HfS₃ (space group P2₁/m, monoclinic) was studied in r2SCAN+D4, where its total spin moment equals 0.00 μB per formula unit. Within r²SCAN, NaAuS₂ (space group Amm2, orthorhombic) is found to have a net magnetic moment of 0.00 μB per formula unit. Yb₄SiTe₂ (space group I4̄2d, tetragonal) was studied in r²SCAN, where its total spin moment equals 0.00 μB/formula unit. Within r2SCAN+rVV10, NiAs-type CrSe (space group P6₃/mmc, hexagonal) (remark: the magnetic order is undecided) is found to have a total magnetic moment of 4.0 μB per formula unit. Within r2SCAN+U, La₃Bi₅O₁₂ (space group I2₁3, cubic) is found to have a total magnetic moment of 0.00 μB/formula unit. Within PBE, KLiAlF5 (space group C2/c) is found to have a total magnetic moment per formula unit of 0.00 μB. Within r²SCAN, Sc₆RuCu (space group I4/mmm, tetragonal) is found to have a total magnetic moment of 0.00 μB per formula unit. Within r²SCAN, Zr2MoN2 (space group P4/nmm) is found to have a magnetic moment of 0.00 μB/formula unit. FePd₄Co₂Pt₂ (space group C2/m, monoclinic) was studied in HSE06 (remark: another spin order may be lower), where its net magnetic moment equals 10.07 μB/formula unit. Within PBEsol, Y2Ni7 (space group R-3m) is found to have a total spin moment per formula unit of 1.15 μB. Within PBE+D3(BJ), MoReTe4 (space group P-3m1) (remark: another spin order may be lower) is found to have a total spin moment of 0.59 μB per formula unit. Within r²SCAN, La₃Lu₃Se₇S₂ (space group P2₁/m, monoclinic) is found to have a total spin moment of 0.00 μB/formula unit. Within r2SCAN+rVV10, Ir2AsP3 (space group P21) is found to have a total magnetic moment per formula unit of 0.00 μB. AuAl₅Si₄ (space group Pm, monoclinic) was studied in r²SCAN, where its total magnetic moment equals 0.00 μB per formula unit. Within OFR2, TmPt3 (space group Pm-3m) (remark: 4f moments left out) is found to have a net magnetic moment of 0.00 μB per formula unit. EuScZn₄ (space group Pmmm, orthorhombic) was studied in PBEsol+SOC (remark: another spin order may be lower), where its total magnetic moment per formula unit equals 6.90 μB.